Calculated properties

Crystal, Space group, Theory, Remark, Magnetic moment [μB per formula unit]
cubic perovskite KCoF3, -, vdW-DF-cx, in its own antiferromagnetic order, 0.00
KCuHfTe3, Cmcm, r2SCAN, -, 0.00
Ti15Ga5Sn4, Ima2, r2SCAN, the magnetic order is undecided, 0.00
LiCo(SO4)2, C2/m, r2SCAN+U, -, 0.00
FeBeB, Cmcm, r2SCAN, -, 0.00
Sc3Mo8N16, R-3m, r2SCAN, -, 0.00
3C-SiC, -, r2SCAN+rVV10, -, 0.00
MgSnI4, Imma, r2SCAN, -, 0.00
monoclinic CaCo3As8O16, No. 10, r2SCAN+U, -, 3.00
tetragonal ErV2Ga4, No. 139, v2-sregTM, other calculations of this phase find no net moment, 2.99
triclinic AgBi2Te4, No. 1, r2SCAN+rVV10, -, 0.00
cubic Cs2KTlCl6, No. 225, HSEsol, -, 0.00
NdScGe, I4/mmm, PBEsol+SOC, -, 3.94
orthorhombic Sr2MnTe3, No. 62, r2SCAN+rVV10, -, 0.00
orthorhombic MgInSbTe, No. 31, r2SCAN, -, 0.00
cubic Zr3N4, No. 214, r2SCAN, -, 0.00